InSe3 (P1)
functional: r2SCAN+rVV10 and r2SCAN
remark: signs depend on the cell's orientation
piezoelectric tensor component e21: -0.01 C m⁻²
piezoelectric tensor component e22: -0.19 C m⁻²
piezoelectric tensor component e23: 0.09 C m⁻²
piezoelectric tensor component e24: -0.08 C m⁻²
piezoelectric tensor component e25: -0.10 C m⁻²
piezoelectric tensor component e26: -0.13 C m⁻²

layered perovskite strontium pyroniobate (Cmc2_1)
functional: r2SCAN
remark: signs depend on the cell's orientation
piezoelectric tensor component e15: -1.51 C m⁻²
piezoelectric tensor component e24: 0.85 C m⁻²
piezoelectric tensor component e31: 0.90 C m⁻²
piezoelectric tensor component e32: 0.25 C m⁻²
piezoelectric tensor component e33: -2.90 C m⁻²

Cu2MgIn2S5 (Cm)
functional: r2SCAN
remark: signs depend on the cell's orientation
piezoelectric tensor component e11: -0.18 C m⁻²
piezoelectric tensor component e12: 0.03 C m⁻²
piezoelectric tensor component e13: 0.12 C m⁻²
piezoelectric tensor component e15: 0.23 C m⁻²
piezoelectric tensor component e24: -0.32 C m⁻²
piezoelectric tensor component e26: 0.06 C m⁻²

Ba5OS4 (I4)
functional: r2SCAN+rVV10 and r2SCAN
remark: signs depend on the cell's orientation
piezoelectric tensor component e14: -0.02 C m⁻²
piezoelectric tensor component e15: 0.02 C m⁻²
piezoelectric tensor component e31: -0.05 C m⁻²
piezoelectric tensor component e33: 0.50 C m⁻²

Gd5Y11O24 (P1)
functional: r2SCAN and HSE06
remark: signs depend on the cell's orientation
piezoelectric tensor component e11: 0.01 C m⁻²
piezoelectric tensor component e12: 0.01 C m⁻²
piezoelectric tensor component e13: 0.01 C m⁻²
piezoelectric tensor component e14: 0.00 C m⁻²
piezoelectric tensor component e15: 0.00 C m⁻²
piezoelectric tensor component e16: -0.01 C m⁻²

InSnO2F (P4mm)
functional: r2SCAN+rVV10 and r2SCAN
remark: signs depend on the cell's orientation
piezoelectric tensor component e15: 0.63 C m⁻²
piezoelectric tensor component e31: 0.69 C m⁻²
piezoelectric tensor component e33: -0.52 C m⁻²

AgGaGeSe4 (I-4)
functional: r2SCAN+rVV10 and r2SCAN
remark: signs depend on the cell's orientation
piezoelectric tensor component e14: -0.14 C m⁻²
piezoelectric tensor component e15: -0.08 C m⁻²
piezoelectric tensor component e31: 0.06 C m⁻²
piezoelectric tensor component e36: -0.14 C m⁻²